Computed values

cubic GdFe2 in #227 / DFT-PBEsol (remark: not the ground state) / total magnetic moment per formula unit: 10.07 μB
rhombohedral SrHf2ZrN4 in #166 / DFT (r2SCAN) / net moment per formula unit: 0.00 μB